Computed values

Ta2Mn3Si [P63/mmc] / r2SCAN / absorption of a small sphere in water (400 to 700 nm): 12 μm²/μm³ / absorption of a small sphere in water (700 to 1350 nm): 3.7 μm²/μm³